Calculated properties

At the r²SCAN level, Ruddlesden–Popper Ba3O7Zr2 shows an electronic permittivity of 4.27, an ionic permittivity of 33.8, a refractive index of 2.07, a birefringence of 0.015, a reflectance below the gap of 0.121 and an electronic polarisability of 24.0 Å³ per formula unit.

At the HSE level, C10H24BrN2NaO5 (C2, #5) shows an electronic permittivity of 2.45, a refractive index of 1.57, a birefringence of 0.041, a reflectance below the gap of 0.049 and an electronic polarisability of 28.1 Å³ per formula unit.